First-principles data

| Compound | Space group | Functional | Result |
|---|---|---|---|
| MgAu2Al3 | Pmc2_1 | r2SCAN | V_zz(Mg) 0.83 ×10²¹ V/m²; asymmetry parameter of the electric field gradient at Mg 0.21; magnitude of e²qQ/h at the Mg site 4.01 MHz; max. NQR freq. (Mg) 1.19 MHz |
| Ni5InSb | P4/mmm | r2SCAN | V_zz(In) -2.84 ×10²¹ V/m²; asymmetry parameter of the electric field gradient at In 0.00; magnitude of e²qQ/h at the In site 52.9 MHz; max. NQR freq. (In) 8.82 MHz; V_zz(Sb) -3.17 ×10²¹ V/m²; asymmetry parameter of the electric field gradient at Sb 0.00 |